Calculated properties

## BiInSnO6 in P42nm, no. 102
r²SCAN results
CBM effective mass: 0.17 m_0